compound, space group, theory, volume of the conventional unit cell (12 atoms) [Å³]
TlInF4, Pmma, HSE06, 206.2